Q: What does r²SCAN+rVV10 give for ZrS2(0001) (P-3m1) with a Cu3Al(001) (Pmmn) overlayer?
A: The shortest interatomic distance across the interface is 2.32 Å and the interface dipole Δ is -0.69 eV.

Q: What does MACE-MPA-0 (machine-learned potential) give for Nb2Ni (I4/mcm)?
A: The cell volume per atom is 16.0 Å3/atom.

Q: What does r²SCAN+rVV10 with HSE06 band edges give for a Te atom occupying a Sb lattice site in KSb (P21/c) (4e site, x = 0.32, y = 0.6, z = 0.29, in the growth limit that most favours the defect)?
A: The defect formation energy at mid-gap is 1.18 eV.

Q: What does r²SCAN+rVV10 give for Ba2ZnN2(001) (I4/mmm) with a PbTiO3(210) (P4mm) overlayer?
A: The work per unit area to separate the interface into two free surfaces is 2.05 J/m^2, the shortest interatomic distance across the interface is 1.84 Å and the interface dipole Δ is 1.61 eV.

Q: What does PBEsol+SOC give for Fe2Co2In (R-3m)?
A: The net magnetic moment μ is 1.59 μB per atom.

Q: What does r²SCAN give for hexagonal antiperovskite Ba3BiN?
A: The incompressibility is 27 GPa.

Task: estimate the r²SCAN result for Mg3Au5 (Cmmm).
Answer: E_form -0.50 eV atom⁻¹

Task: estimate the r²SCAN+rVV10 result for Tb4N2Te3 (Pnna).
Answer: E_form -1.85 eV atom⁻¹

Q: What does r²SCAN+rVV10 give for C11H11AgN2O3S (P-1)?
A: The C24 is 0.2 GPa, the C25 is 2.0 GPa, the C26 is 2.2 GPa, the C34 is 0.9 GPa, the C35 is 1.6 GPa and the C36 is 1.1 GPa.

Q: What does r²SCAN+rVV10 give for SrAg2TeSe (P3m1)?
A: The incompressibility is 50 GPa.

Q: What does r²SCAN give for Ti3CrN4 (Pm-3m)?
A: The E_form is -1.66 eV atom⁻¹.

Task: estimate the r²SCAN+rVV10 result for amorphous As5Te80Se15 (remark: a learned potential made the glass; this method failed its lab check; its conductivities tend to be low).
Answer: Allen–Feldman thermal conductivity κAF at T = 600 K 0.144 W m-1 K-1